[r2SCAN] Li2Zn2AsP (Cm), +2.4% uniaxial strain along [100], other dimensions held: low-frequency dielectric constant = 21.0
[r2SCAN] Ba3Mg3AsP2H3 (R3): low-frequency dielectric constant = 14.2